Calculated properties

With an optimally tuned hybrid (PBE-based, with a spin-orbit correction), we obtain for perovskite calcium metastannate a theoretical optimally tuned hybrid-functional separation between the lowest direct gap and the fundamental gap of 0.09 eV.